Calculated properties

wolframite nickel(II) tungstate, O 1s core-level photoemission
functional: r2SCAN+U
binding energy relative to the valence band maximum: 528.30 eV

Ag3Br2F6Sb (space group #12), F 1s core-level photoemission
functional: HSE06
binding energy relative to the valence band maximum: 682.89 eV

ordered Hf0.25Ti0.75O2 (space group #2), O 1s core-level photoemission
functional: HSE06
binding energy relative to the valence band maximum: 526.52 eV

magnesium acetylide (space group #136), C 1s core-level photoemission, reference: graphite, in space group 194
functional: r2SCAN
binding energy relative to the valence band maximum: 281.26 eV
ΔBE: -3.14 eV
core-level shift excluding final-state screening: -3.71 eV
screening contribution to the core-level shift: 0.57 eV

bismuth manganese vanadium oxide BiMnVO5 (space group #2), O 1s core-level photoemission
functional: r2SCAN+U
binding energy relative to the valence band maximum: 529.12 eV

stannite Cu2MnSnS4 (space group I-42m), S 2p3/2 core level
functional: HSE06
binding energy relative to the valence band maximum: 161.22 eV

ordered Ga0.25Al0.75N (space group #31), Ga 2p3/2 core-level photoemission
functional: HSE06
binding energy relative to the valence band maximum: 1112.06 eV